First-principles data

## KNbS2 (P-6m2)
vdW-DF-C09 results
volume of the unit cell: 78.31 Å³
number of formula units Z: 1
volume per atom: 19.58 Å³

## Al3RhNb2 (P6_3/mmc, No. 194)
MS-B86bl results
volume of the unit cell (12 atoms): 185.7 Å³

## PbCdSe2 (Pmc2_1, No. 26)
HSE12s results
volume of the unit cell: 267.0 Å³
number of atoms in the cell: 8

## CdSnSeTe (P4/mmm, No. 123)
PET-MAD-S 1.6 (machine-learned potential) results
volume of the unit cell (Z = 1): 110.6 Å³

## Ni4GeP (Pnma, No. 62)
r2SCAN results
volume of the unit cell (Z = 4): 273.4 Å³

## delafossite copper indium oxide (R-3m, No. 166)
PBEsol results
volume of the unit cell (hexagonal axes, Z = 3): 164.2 Å³

## InAlSn3N4 (P3m1)
r2SCAN+rVV10 results
volume of the unit cell (Z = 8): 1438 Å³

## Pb3BiCs2 (R-3m, No. 166)
revPBE results
volume of the unit cell (hexagonal axes, Z = 3): 760.5 Å³

## PbSnCd2As2Sb2 (C2, No. 5)
AM05 results
volume of the unit cell (16 atoms): 514.5 Å³

## ordered PbTe0.5S0.5 (R-3m, No. 166)
PET-MAD-S 1.6 (machine-learned potential) results
volume of the unit cell (hexagonal axes, 12 atoms): 369.3 Å³

## InBaRbP2 (C2/m, No. 12)
r2SCAN+rVV10 results
volume of the unit cell (20 atoms): 632.0 Å³
volume per atom: 31.60 Å³

## γ'-molybdenum monocarbide (P6_3/mmc, No. 194)
LAK results
volume of the unit cell (8 atoms): 85.36 Å³

## Pt6CrSc (P4/mmm, No. 123)
r2SCAN results
volume of the unit cell (Z = 1): 122.6 Å³

## MgCu2Se2 (Pnnm, No. 58)
r2SCAN results
volume of the unit cell (Z = 2): 180.8 Å³
volume per atom: 18.08 Å³

## GaZnPtBa (R3m, No. 160)
r2SCAN results
volume of the unit cell (hexagonal axes, 12 atoms): 293.6 Å³

## ScNi (Pm-3m, No. 221)
OFR2 results
volume of the unit cell: 30.77 Å³
number of atoms in the cell: 2

## GaRhPu (P-62m, No. 189)
r2SCAN results
volume of the unit cell: 171.3 Å³
number of formula units Z: 3
volume per atom: 19.03 Å³

## MnAuSb (P4/nmm, No. 129)
MACE-MPA-0 (machine-learned potential) results
volume of the unit cell (Z = 2): 120.5 Å³

## AsAl3N3Sb (Cm, No. 8)
HSE06 results
volume of the unit cell: 306.7 Å³
number of atoms in the cell: 16

## SiGe (P63mc)
GFN1-xTB (tight binding) results
volume of the unit cell: 185.1 Å³
number of formula units Z: 4

## RhBa2H4 (I4/mmm, No. 139)
LDA results
volume of the unit cell: 232.0 Å³
number of atoms in the cell: 14

## ordered Ba0.5Ca0.5F2 (P4/mmm, No. 123)
LDA results
volume of the unit cell: 92.04 Å³
number of atoms in the cell: 6

## KAgAl2S4 (I-42m)
SevenNet-0 (machine-learned potential) results
volume of the unit cell (Z = 2): 389.1 Å³
volume per atom: 24.32 Å³

## Ba3P6N8O6 (P-3, No. 147)
PBEsol results
volume of the unit cell (Z = 1): 300.3 Å³
volume per atom: 13.06 Å³

## NiPd2Fe4Mn (P4/mmm, No. 123)
PET-OMat-S (machine-learned potential) results
volume of the unit cell: 99.94 Å³
number of atoms in the cell: 8

## Ti2PbSrO6 (I4mm, No. 107)
SevenNet-0 (machine-learned potential) results
volume of the unit cell: 259.0 Å³
number of formula units Z: 2

## FeCdSr2O4 (I4/mmm, No. 139)
PET-OMat-S (machine-learned potential) results
volume of the unit cell (16 atoms): 240.9 Å³

## AuAg5Pd3Mn2 (Cm, No. 8)
PET-OMat-S (machine-learned potential) results
volume of the unit cell: 363.5 Å³
number of atoms in the cell: 22

## In4Au2Sr3 (C2/m, No. 12)
r2SCAN results
volume of the unit cell (18 atoms): 504.5 Å³
volume per atom: 28.03 Å³

## BiHgRb (P6_3/mmc, No. 194)
r2SCAN results
volume of the unit cell: 239.5 Å³
number of atoms in the cell: 6

## fluoro-tremolite Mg5Ca2Si8O22F2
r2SCAN results
volume of the unit cell (Z = 2): 900.9 Å³

## SnRh3 (P4/mmm, No. 123)
PBE results
volume of the unit cell (12 atoms): 185.6 Å³
volume per atom: 15.47 Å³